Q: What does DFT (PBEsol) give for Zr4Pd2Bi3Sb3 (space group Fmm2) (remark: doubtful)?
A: The energy of mixing from Zr2PdSb3 and Zr2PdBi3 in the P-4m2 structure is 28.30 meV/atom.